Simulation summary

| compound | symmetry | system | theory | remark | result |
|---|---|---|---|---|---|
| AlN | - | Be migration by the interstitial mechanism, wurtzite, charge +2 | HSE06 | The lowest form's or the saddle's largest moves, in the smaller cell and then in HSE06, add up to over 0.8 Å, so HSE06's value is less sure; this method missed its lab check | migration barrier (within the (0 0 1) plane) 0.92 eV |
| TlCrSnBr6 | P312 | - | r2SCAN+U+rVV10 shifted to the HSE06 gap | - | calculated onset above band gap 0.08 eV; onset of direct absorption at 10 per μm 2.87 eV; direct absorption at 589 nm 3.4 per μm; efficiency of an ideal solar cell 0.5 μm thick by direct absorption 15.3 % |
| B4 Cu1 La2 Ni4 | C2/m | - | r2SCAN | - | reflectance (450 nm) 47 %; reflectance (550 nm) 49 %; reflectance (633 nm) 51 %; reflectance (650 nm) 51 % |
| Ni0.5Cu0.5WO4 | P2/c | substitutionally disordered alloy | r2SCAN+U | - | volume 10.8 Å³/atom |
| Hf1 N2 Ti1 | R3m | neutral N vacancy (next to 3 Hf and 1 Ti), 28-atom cell, from the pure elements | r2SCAN+SOC | doubtful: it includes the strain energy of another functional's geometry | defect formation energy 3.89 eV |
| Ir4 Si10 Tm5 | P4/mbm | - | r2SCAN | - | plasma frequency 2.91 eV; rms Fermi velocity 4.03 ×10⁵ m/s; resistivity times mean free path 25.0 ×10⁻¹⁶ Ω m²; lowest plasma frequency 1.97 eV; highest plasma frequency 4.20 eV; resistivity times mean free path along best axis 12.8 ×10⁻¹⁶ Ω m² |
| calcium metagermanate perovskite | Pnma | O vacancy, site 8d at 0.21 0.54 0.71 | HSE06 | further charges may be stable | transition level above valence band (+2/0) 3.14 eV; transition level below conduction band (+2/0) 0.74 eV |
| F6 Mg1 Ta1 | P-1 | - | r2SCAN | - | other spins edge below the valence band top 6.15 eV; other spins edge above the conduction band bottom 0.37 eV |